DFT (r2SCAN) predicts that Sc5Co4Zn (No. 123) (remark: metallic, and in good metals electrons carry most of the heat) has a B/G of 1.55, a longitudinal sound velocity vL of 5.68 km/s, a S-wave velocity VS of 3.34 km/s, a mean sound velocity vm of 3.70 km/s, a TD of 436 K and a κph,min of 1.1 W/(m·K).

DFT (r2SCAN) predicts that CaYPdPt (No. 216) (remark: metallic, and in good metals electrons carry most of the heat) has a B/G of 2.61, a longitudinal sound velocity vL of 4.01 km/s, a S-wave velocity VS of 2.02 km/s, a mean sound velocity vm of 2.26 km/s, a TD of 244 K and a κph,min of 0.59 W/(m·K).

DFT (r2SCAN) gives Dy2(SO3)2(SO4)·2H2O (No. 15) a B/G of 1.92, a longitudinal sound velocity vL of 5.11 km/s, a S-wave velocity VS of 2.83 km/s, a mean sound velocity vm of 3.15 km/s, a TD of 414 K and a κph,min of 1.2 W/(m·K).

DFT (r2SCAN) predicts that CdZnGe2As4 (No. 82) has a B/G of 1.78, a longitudinal sound velocity vL of 4.59 km/s, a S-wave velocity VS of 2.60 km/s, a mean sound velocity vm of 2.89 km/s, a TD of 299 K and a κph,min of 0.66 W/(m·K).